Simulation summary

* FeAuO3 (space group C2/m): r²SCAN+U (remark: has imaginary modes) frequency of the most unstable phonon mode -62 cm^-1, phonon cutoff frequency 747 cm^-1
* monoclinic InNb3O9 (space group P21): r²SCAN (remark: has imaginary modes) frequency of the most unstable phonon mode -16 cm^-1, phonon cutoff frequency 959 cm^-1, highest zone-center longitudinal optical phonon frequency 959 cm^-1
* monoclinic C5H8AgBrN2 (space group C2/m): r²SCAN+rVV10 (remark: has imaginary modes) frequency of the most unstable phonon mode -95 cm^-1, phonon cutoff frequency 3234 cm^-1
* orthorhombic CaLaCuSe2S (space group Cmcm): r²SCAN (remark: has imaginary modes) frequency of the most unstable phonon mode -27 cm^-1, phonon cutoff frequency 268 cm^-1, highest zone-center longitudinal optical phonon frequency 268 cm^-1
* triclinic LaCuW2O8 (space group P-1): r²SCAN (remark: has imaginary modes) frequency of the most unstable phonon mode -52 cm^-1, phonon cutoff frequency 921 cm^-1, highest zone-center longitudinal optical phonon frequency 921 cm^-1
* orthorhombic YWO4 (space group Cmmm): r²SCAN+U (remark: has imaginary modes) frequency of the most unstable phonon mode -46 cm^-1, phonon cutoff frequency 857 cm^-1
* hexagonal molybdenum disulphide (space group P-6m2): r²SCAN+rVV10 (remark: has imaginary modes) frequency of the most unstable phonon mode -20 cm^-1, phonon cutoff frequency 474 cm^-1, highest zone-center longitudinal optical phonon frequency 472 cm^-1
* orthorhombic BiCuO2 (space group Immm): r²SCAN (remark: has imaginary modes) frequency of the most unstable phonon mode -42 cm^-1, phonon cutoff frequency 693 cm^-1, highest zone-center longitudinal optical phonon frequency 693 cm^-1
* monoclinic Sc2Zr2O7 (space group C2/m): r²SCAN (remark: has imaginary modes) frequency of the most unstable phonon mode -51 cm^-1, phonon cutoff frequency 986 cm^-1, highest zone-center longitudinal optical phonon frequency 986 cm^-1
* orthorhombic AgInSbS4 (space group Imma): r²SCAN (remark: has imaginary modes) frequency of the most unstable phonon mode -155 cm^-1, phonon cutoff frequency 332 cm^-1
* BaCu(CO3)2 (space group P-1): r²SCAN (remark: has imaginary modes) frequency of the most unstable phonon mode -15 cm^-1, phonon cutoff frequency 1606 cm^-1, highest zone-center longitudinal optical phonon frequency 1601 cm^-1
* trigonal Sr3Mn2WO9 (space group P-3m1): r²SCAN+U (remark: has imaginary modes) frequency of the most unstable phonon mode -97 cm^-1
* rhombohedral niobium disulphide (space group R-3m): r²SCAN+rVV10 (remark: has imaginary modes) frequency of the most unstable phonon mode -92 cm^-1, phonon cutoff frequency 410 cm^-1
* ScSeS (space group P21): r²SCAN (remark: has imaginary modes) frequency of the most unstable phonon mode -260 cm^-1
* Mn2TaO5 (space group Cmcm): r²SCAN+U (remark: has imaginary modes) frequency of the most unstable phonon mode -289 cm^-1
* MnTaO4 (space group P2/c): r²SCAN+U (remark: has imaginary modes) frequency of the most unstable phonon mode -139 cm^-1, phonon cutoff frequency 807 cm^-1